Within r²SCAN+rVV10, CuInZrTe$_{3}$ (Cmcm) is found to have a density of states at the Fermi energy including spin-orbit interaction of 0.07 per eV per atom.
Within r2SCAN meta-GGA, Sc4SnBiN (Cmcm) is found to have a density of states at the Fermi energy including spin-orbit interaction of 0.47 per eV per atom.
MgTiPt$_{4}$Zn$_{2}$ (P4/mmm) was studied in r2SCAN meta-GGA, where its density of states at the Fermi energy including spin-orbit interaction equals 0.34 per eV per atom and its cohesive energy with SOC equals 4.52 eV per atom.
TiFe$_{6}$Sn$_{6}$ (P6/mmm) was studied in r2SCAN meta-GGA, where its density of states at the Fermi energy including spin-orbit interaction equals 0.20 per eV per atom.
Rh$_{5}$Pt$_{7}$ (P$\bar{1}$) was studied in r2SCAN meta-GGA, where its density of states at the Fermi energy including spin-orbit interaction equals 1.50 per eV per atom and its cohesive energy with SOC equals 5.22 eV per atom.
Mg$_{2}$Ag$_{3}$Au$_{2}$ (C2/m) was studied in r2SCAN meta-GGA, where its density of states at the Fermi energy including spin-orbit interaction equals 0.25 per eV per atom.
Within r2SCAN meta-GGA, Sr2Pt2GaAl (Ibam) is found to have a density of states at the Fermi energy including spin-orbit interaction of 0.57 per eV per atom.
Within r²SCAN+rVV10, La$_{8}$P$_{3}$OTe$_{4}$ (R$\bar{3}$m) is found to have a density of states at the Fermi energy including spin-orbit interaction of 0.43 per eV per atom.
CaPd7Au4 (P-1) was studied in r2SCAN meta-GGA, where its density of states at the Fermi energy including spin-orbit interaction equals 0.39 per eV per atom.
NiCu14Sn (Amm2) was studied in r2SCAN meta-GGA, where its density of states at the Fermi energy including spin-orbit interaction equals 0.32 per eV per atom.
Sc$_{2}$Mg$_{2}$Ag$_{2}$CdTl (P$\bar{4}$m2) was studied in r2SCAN meta-GGA, where its density of states at the Fermi energy including spin-orbit interaction equals 0.32 per eV per atom.
La$_{4}$Ir$_{2}$I$_{3}$ (P$\bar{3}$m1) was studied in r²SCAN+rVV10, where its density of states at the Fermi energy including spin-orbit interaction equals 0.56 per eV per atom.
Within r2SCAN meta-GGA, WRh$_{9}$Ga$_{2}$ (P4/mmm) is found to have a density of states at the Fermi energy including spin-orbit interaction of 0.92 per eV per atom.
Within r2SCAN meta-GGA, Y2Rh4IrB4 (Fmmm) is found to have a density of states at the Fermi energy including spin-orbit interaction of 0.30 per eV per atom and a cohesive energy with SOC of 6.29 eV per atom.
Rb$_{2}$Np$_{2}$Se$_{5}$ (Cmce) was studied in r²SCAN+rVV10, where its density of states at the Fermi energy including spin-orbit interaction equals 0.20 per eV per atom.
Within r2SCAN meta-GGA, Hf6Os7Al16 (Fm-3m) is found to have a density of states at the Fermi energy including spin-orbit interaction of 0.53 per eV per atom and a cohesive energy with SOC of 5.71 eV per atom.
Within r2SCAN meta-GGA, WCr2Ga (P4/mmm) is found to have a density of states at the Fermi energy including spin-orbit interaction of 0.18 per eV per atom.
La$_{3}$Y$_{2}$Sn$_{3}$ (P6$_{3}$/mcm) was studied in r2SCAN meta-GGA, where its density of states at the Fermi energy including spin-orbit interaction equals 0.53 per eV per atom.
YPt$_{2}$Ge (Pnma) was studied in r2SCAN meta-GGA, where its density of states at the Fermi energy including spin-orbit interaction equals 0.32 per eV per atom.
Mg5Pd4Au (P4/mmm) was studied in r2SCAN meta-GGA, where its density of states at the Fermi energy including spin-orbit interaction equals 0.36 per eV per atom.
La2Pt7Ga12 (P-6) was studied in r2SCAN meta-GGA, where its density of states at the Fermi energy including spin-orbit interaction equals 0.24 per eV per atom.
Within r2SCAN meta-GGA, Hf$_{3}$Ni$_{2}$Pt$_{2}$As$_{4}$ (Pm) is found to have a density of states at the Fermi energy including spin-orbit interaction of 0.24 per eV per atom.
Within r²SCAN+rVV10, Sn3Te2S (C2/c) is found to have a density of states at the Fermi energy including spin-orbit interaction of 0.003 per eV per atom.
Within r2SCAN meta-GGA, YPt3P (P4mm) is found to have a density of states at the Fermi energy including spin-orbit interaction of 0.41 per eV per atom and a cohesive energy with SOC of 5.67 eV per atom.